DFT results

Ba₂H₃NO₆ (No. 189); MACE-MPA-0 (machine-learned potential); volume of the conventional unit cell (Z = 1): 165.8 Å³
Pb₃ZnSe₄ (No. 166); GFN1-xTB (tight binding); volume of the conventional unit cell (hexagonal axes): 597.9 Å³; number of atoms in the cell: 24